First-principles data

| Crystal | Symmetry | Method | 11 component of the elastic stiffness tensor in Voigt notation [GPa] | 12 component of the elastic stiffness tensor in Voigt notation [GPa] | 13 component of the elastic stiffness tensor in Voigt notation [GPa] | 22 component of the elastic stiffness tensor in Voigt notation [GPa] | 23 component of the elastic stiffness tensor in Voigt notation [GPa] | 33 component of the elastic stiffness tensor in Voigt notation [GPa] |
|---|---|---|---|---|---|---|---|---|
| Ag₄AuPd | C2/m | r²SCAN | 169 | 109 | 89.8 | 150 | 107 | 172 |
| M-type HoO₄Ta | - | r²SCAN | 301 | 90.0 | 159 | 257 | 101 | 306 |